Computed values

BaMn2PN (Cmcm) / r²SCAN / theoretical band gap Eg: 0.35 eV
Gd3TaO7 (C2221) / r²SCAN / theoretical band gap Eg: 3.94 eV